DFT results

At the vdW-DF3-opt1 level, CaLa2CoBi (space group Imma) shows a density of states within about 0.2 eV of the Fermi level of 0.697 states/eV per atom. At the DFT-LDA level, ScSb (space group P6_3/mmc, #194) shows a density of states within about 0.2 eV of the Fermi level of 0.246 states/eV per atom and a mean Fermi velocity of 4.739 10⁵ m/s. According to r²SCAN, PtMoW2 (space group R-3m, #166) has a density of states within about 0.2 eV of the Fermi level of 0.805 states/eV per atom and a mean Fermi velocity of 4.465 10⁵ m/s. At the revTPSS level, TiZrZn2 (space group Fm-3m) (on the lattice of HfZrZn2) shows a density of states within about 0.2 eV of the Fermi level of 0.381 states/eV per atom. At the r²SCAN level, Al3Cu2 (space group P-3m1, #164) (+2% [11-20] uniaxial strain) shows a density of states within about 0.2 eV of the Fermi level of 0.220 states/eV per atom, an energy relative to the unstrained cell of 3.034 meV/atom and a uniaxial stress, positive in tension of 3.127 GPa. According to r²SCAN, MoTaN2 (space group P-6m2, #187) has a density of states within about 0.2 eV of the Fermi level of 0.461 states/eV per atom, a mean Fermi velocity of 4.683 10⁵ m/s, a shear modulus (Hill average) of 197.7 GPa, a Young's modulus (Hill average) of 500.9 GPa, an elastic constant C11 of 632.5 GPa and an elastic constant C12 of 178.0 GPa. According to HSE12s, Sc6Mg2O (space group Fm-3m, #225) (under biaxial strain of -4.5% in the (110) plane) has a density of states within about 0.2 eV of the Fermi level of 0.741 states/eV per atom, an energy relative to the unstrained cell of 44.27 meV/atom and a mean in-plane stress, positive in tension of -7.944 GPa. At the GGA-PBEsol level, FeSi-type AlPt (under biaxial strain of -0.8% in the (111) plane) shows a density of states within about 0.2 eV of the Fermi level of 0.199 states/eV per atom, an energy relative to the unstrained cell of 1.811 meV/atom and a mean in-plane stress, positive in tension of -2.555 GPa.